## Mg3Co2Ga (space group P4/mmm)
HSE06 hybrid DFT results
remark: doubtful: it relaxed to a cell whose proportions differ from the given one's by over 8%
polycrystalline shear wave velocity: 2.878 km/s
Debye temperature from elastic constants: 368.2 K

## cubic Sn3PbTe4 (space group Pm-3m)
DFT (PBEsol) results
polycrystalline shear wave velocity: 2.063 km/s
Debye temperature from elastic constants: 215.4 K

## Ta2Cd (space group Fmmm)
r2SCAN meta-GGA results
polycrystalline shear wave velocity: 2.187 km/s
Debye temperature from elastic constants: 274.3 K

## tetragonal CuGa2Te4 (space group P-42m)
r2SCAN meta-GGA results
polycrystalline shear wave velocity: 1.721 km/s
Debye temperature from elastic constants: 185.3 K

## MgZnSi2P4 (space group Cm)
PET-OMAD-S+D3(BJ) (machine-learned potential) results
polycrystalline shear wave velocity: 3.559 km/s
Debye temperature from elastic constants: 442.1 K

## monoclinic Cs3La3Te5S (space group Cm)
MACE-MPA-0 (machine-learned potential) results
polycrystalline shear wave velocity: 1.669 km/s
Debye temperature from elastic constants: 157.9 K

## orthorhombic Cd2HgZnTe4 (space group Pmm2)
DFT-LDA results
polycrystalline shear wave velocity: 1.626 km/s
Debye temperature from elastic constants: 171.2 K

## monoclinic HgZn3S2Se2 (space group Pm)
DFT-LDA results
polycrystalline shear wave velocity: 2.144 km/s
Debye temperature from elastic constants: 257.0 K

## Hf4IrRh3As4 (space group P-43m)
r2SCAN meta-GGA results
polycrystalline shear wave velocity: 2.361 km/s
Debye temperature from elastic constants: 298.4 K

## TaV5CrGa (space group Pmm2)
r2SCAN meta-GGA results
polycrystalline shear wave velocity: 3.032 km/s
Debye temperature from elastic constants: 422.3 K

## K6H4ClF (space group C2/m)
DFT (PBEsol) results
polycrystalline shear wave velocity: 2.492 km/s
Debye temperature from elastic constants: 289.0 K

## monoclinic Zn2SO (space group Pm)
N12 results
polycrystalline shear wave velocity: 2.824 km/s
Debye temperature from elastic constants: 381.3 K

## triclinic Pb3HgTe4 (space group P1), P1 order with 46% unlike pairs
PET-OMat-S (machine-learned potential) results
polycrystalline shear wave velocity: 1.287 km/s
Debye temperature from elastic constants: 129.4 K

## NiP2 (space group P21/c)
DFT (PBEsol) results
polycrystalline shear wave velocity: 3.919 km/s
Debye temperature from elastic constants: 542.5 K

## La3YBiSb3 (space group Amm2)
PET-OMat-S (machine-learned potential) results
polycrystalline shear wave velocity: 1.977 km/s
Debye temperature from elastic constants: 202.0 K

## monoclinic CuSnBiSe3 (space group P2_1/m)
DFT (PBEsol) results
polycrystalline shear wave velocity: 1.483 km/s
Debye temperature from elastic constants: 170.0 K

## monoclinic ZnCd3SSeTe2 (space group Cm)
revPBE0 results
polycrystalline shear wave velocity: 1.839 km/s
Debye temperature from elastic constants: 197.4 K

## monoclinic Na4HCl2Br (space group P2/m)
DFT (PBEsol) results
polycrystalline shear wave velocity: 2.388 km/s
Debye temperature from elastic constants: 283.4 K

## HgZnS2 (space group Pmc21)
DFT (PBEsol) results
polycrystalline shear wave velocity: 1.937 km/s
Debye temperature from elastic constants: 231.1 K

## orthorhombic Hg3PbS3Te (space group Pmn2_1)
DFT (PBEsol) results
polycrystalline shear wave velocity: 1.035 km/s
Debye temperature from elastic constants: 115.8 K

## Sc2Mn3Ir (space group R-3m)
r2SCAN meta-GGA results
remark: doubtful: it relaxed to a cell whose proportions differ from the given one's by over 8%
polycrystalline shear wave velocity: 2.671 km/s
Debye temperature from elastic constants: 346.4 K

## rhombohedral Rh4CoSi2 (space group R-3m)
r2SCAN meta-GGA results
polycrystalline shear wave velocity: 3.039 km/s
Debye temperature from elastic constants: 427.2 K

## B4NP3 (space group P3m1)
DFT (PBEsol) results
polycrystalline shear wave velocity: 6.767 km/s
Debye temperature from elastic constants: 1027 K